Task: estimate the DFT (r2SCAN) result for the Ba-In-Sn compound BaIn2Sn6 (space group Immm).
Answer: absolute value of eQV_zz/h at the indium nucleus 56.6 MHz and highest In NQR frequency 9.14 MHz

In the lab, YBiTe3 (Bi2Te2S type, R-3m) shows a density of 6.78 g/cm³ (directly measured density).
Q: What does r2SCAN+rVV10 give for yttrium bismuth telluride (YBiTe3) (space group R3m)?
A: The D_calc is 6.55 g/cc, the E_hull (compound itself excluded from the hull) is 26 meV/atom and the energy of cohesion is 3.83 eV atom⁻¹.

Task: estimate the DFT (r2SCAN) result for the Ti-Nb-Al compound TiNb12Al3 (space group Pmmm).
Answer: Drude plasma energy ħΩ_p 2.97 eV, root mean square (RMS) electron velocity on the Fermi surface 2.23 ×10⁵ m/s, ρλ 13.7 ×10⁻¹⁶ Ω m², minimum plasma frequency 2.94 eV, maximum plasma frequency 2.98 eV and electrical resistivity times electron mean free path (ρ·λ) for transport along the best axis 13.7 ×10⁻¹⁶ Ω m²

Q: What does DFT (r2SCAN) give for SrB2C2 (space group P4/mbm)?
A: The enthalpy of formation is -0.36 eV atom⁻¹.

Task: estimate the r2SCAN+rVV10 result for BaTlSCl (space group R3m).
Answer: atomic volume 33.3 Å³ per atom

Task: estimate the r2SCAN+DMFT at 600 K with a fixed double counting result for Rh2Fe6ThY3Ge8 (space group Cm) (double counting: fixed, bands: r2scan, kelvin: 600).
Answer: relative DMFT spectral weight of the magnetic ions at the poorer gap edge (taken as 0 for no gap or a gap set by a wide band) 0.00 %

Task: estimate the r2SCAN + spin-orbit coupling result for electron carriers in caesium hexafluorosilicate (space group Fm-3m).
Answer: S (600 K, doping 1e+18 cm⁻³) -500 μV K⁻¹, S (600 K, doping 1e+19 cm⁻³) -305 μV K⁻¹ and S (600 K, doping 1e+20 cm⁻³) -129 μV K⁻¹

Task: estimate the DFT (PBEsol) result for BGe2P (space group I-42d).
Answer: enthalpy of formation 0.00 eV atom⁻¹

Q: What does DFT (r2SCAN) give for the (001) surface of Ba2InGa4Al3 (space group P-4m2) (ending in half a plane of Ba over Ga)?
A: The workfunction is 2.45 eV.

Q: What does DFT (r2SCAN) give for the Ti-Pd-Zn compound Ti2Pd3Zn (space group P4mm)?
A: The Fermi-level DOS projected onto Ti 3d orbitals (per eV per Ti atom) is 1.04, the Fermi-level DOS projected onto Pd 4d orbitals (per eV per Pd atom) is 0.14 and the Fermi-level DOS projected onto Zn 3d orbitals (per eV per Zn atom) is 0.010.

Q: What does hybrid DFT (HSE06) give for K3O4F (space group I4/mmm)?
A: The bulk elastic modulus is 26 GPa.

Q: What does hybrid DFT (HSE06) give for CH2O2F2·HF (space group P21)?
A: The computed direct gap E_g^dir is 9.39 eV.

Task: estimate the DFT (r2SCAN) result for the W-Pd-Cu compound WPd5Cu4 (space group P4/mmm) (remark: metallic, and in good metals electrons carry most of the heat).
Answer: bulk/shear modulus ratio 2.90, longitudinal elastic wave velocity (v_l) 4.84 km/s, speed of sound (transverse waves) 2.35 km/s, average sound speed v_avg 2.64 km/s, Debye temperature θ_D 330 K and minimum lattice thermal conductivity 0.93 W m-1 K-1

Task: estimate the hybrid DFT (HSE06) result for iron manganese boride (Fe2MnB2) (space group P4/mbm).
Answer: N(E) within ~0.2 eV of E_F 0.193 states/eV per atom, spin polarisation of the electronic states near the Fermi level 33.16 % and highest spin magnetic moment among all atomic sites 3.268 μ_B

Task: estimate the DFT (r2SCAN) result for La2Rh4GaSb3 (space group P-4m2).
Answer: avg. Bader vol. (La) 22.0 Å^3, avg. Bader vol. (Rh) 21.0 Å^3, avg. Bader vol. (Ga) 15.7 Å^3 and avg. Bader vol. (Sb) 22.0 Å^3

Task: estimate the PET-OMAD-S (machine-learned potential) result for Al2Cd3ZnBa2Si2 (space group C2).
Answer: bulk elastic modulus 54 GPa

Q: What does GFN1-xTB (tight binding) give for HgPb5Se3Te3 (space group P3m1) (remark: doubtful: the cell is unstable against strain in DFT)?
A: The bulk elastic modulus is 90 GPa.

Q: What does DFT (r2SCAN) give for CaYIrO6 (space group P-31c)?
A: The abs(m_spin) on Ir (SOC) is 0.71 μ_B and the total spin magnetic moment with spin-orbit coupling is 1.83 μB per formula unit.

Q: What does DFT (r2SCAN) give for the Sr-Rh-Zn compound Sr3Rh2Zn9 (space group Immm)?
A: The Rh 4d orbital occupancy per atom is 8.9, the barycentre of the filled part of the Rh 4d band referenced to the Fermi energy is -2.15 eV, the Zn 3d orbital occupancy per atom is 10 and the barycentre of the filled part of the Zn 3d band referenced to the Fermi energy is -7.41 eV.

Task: estimate the DFT (r2SCAN) result for K4TeO5 (space group I4).
Answer: EFG tensor eigenvalue V_zz for K -3.43 ×10²¹ V/m², (V_xx − V_yy)/V_zz at the K site 0.68, absolute value of eQV_zz/h at the potassium nucleus 5.00 MHz, highest K NQR frequency 2.69 MHz, EFG tensor eigenvalue V_zz for Te 5.16 ×10²¹ V/m² and (V_xx − V_yy)/V_zz at the Te site 0.00

Q: What does DFT (r2SCAN) give for chromium iron gallium carbide (CrFeGaC) (space group P-3m1)?
A: The Fermi-level DOS projected onto Cr 3d orbitals (per eV per Cr atom) is 0.16, the Fermi-level DOS projected onto Fe 3d orbitals (per eV per Fe atom) is 0.29, the Fermi-level DOS projected onto Ga 4s orbitals (per eV per Ga atom) is 0.013, the Fermi-level DOS projected onto Ga 4p orbitals (per eV per Ga atom) is 0.072 and the Fermi-level DOS projected onto C 2p orbitals (per eV per C atom) is 0.023.

Q: What does rSCAN give for the Ni-Al-Pb compound NiAlPb (space group F-43m)?
A: The N(E) within ~0.2 eV of E_F is 0.342 states/eV per atom and the average Fermi velocity is 9.656 10⁵ m/s.

Q: What does DFT (r2SCAN) give for zinc scandium sulfide (ZnSc2S4) (space group Pnma)?
A: The rigidity modulus is 38.6 GPa, the E is 99.4 GPa, the transverse contraction ratio is 0.29, the D_calc is 3.25 g/cc, the bulk modulus is 77.8 GPa and the A_U is 0.03.

Task: estimate the DFT (r2SCAN) result for the (31-2) face of Co-Ni compound Co3Ni8 (space group C2/m) (Co3Ni8-terminated, with Co3Ni8 beneath).
Answer: outward relaxation of surface Co atoms relative to the slab center -0.04 angstrom and outward relaxation of surface Ni atoms relative to the slab center -0.03 angstrom

Task: estimate the DFT (r2SCAN) result for the Au-Ga-Al compound AuGaAl (space group P4/nmm) (remark: metallic, and in good metals electrons carry most of the heat).
Answer: bulk/shear modulus ratio 3.53, longitudinal elastic wave velocity (v_l) 3.96 km/s, speed of sound (transverse waves) 1.80 km/s, average sound speed v_avg 2.03 km/s, Debye temperature θ_D 229 K and minimum lattice thermal conductivity 0.60 W m-1 K-1

Q: What does DFT (LDA) give for the Pd-Cu-Sn compound Pd4Cu3Sn2 (space group C2/m) (remark: doubtful: it includes the strain energy of another functional's geometry)?
A: The enthalpy of formation is -0.33 eV atom⁻¹.

Task: estimate the r2SCAN+rVV10 result for the Hf-Mo compound HfMo2 (space group P63/mmc).
Answer: rigidity modulus 69 GPa and E 187 GPa

Q: What does DD-PBE0 give for Sc4GaN5 (space group Immm)?
A: The computed lowest direct band-gap energy E_dir is 1.563 eV.

Task: estimate the HISS+SOC result for the Zr-Ni-Co compound Zr4NiCo (space group I422).
Answer: atomic volume 18.3 Å³ per atom

Task: estimate the DFT (r2SCAN) result for the Sr-Rh-Ga compound SrRh2Ga3 (space group P6/mmm).
Answer: intensity reflection coefficient at 450 nm 44 %, intensity reflection coefficient at 550 nm 43 %, intensity reflection coefficient at 633 nm 39 % and intensity reflection coefficient at 650 nm 42 %

Task: estimate the DFT (r2SCAN) result for InZnON (space group Pmc21).
Answer: average on-site force constant of Zn 155 N/m, average on-site force constant of In 246 N/m, average on-site force constant of O 171 N/m and average on-site force constant of N 234 N/m

Q: What does DFT (r2SCAN) give for barium nickel silicide (BaNiSi) (space group P4/nmm)?
A: The N(E) within ~0.2 eV of E_F is 0.647 states/eV per atom.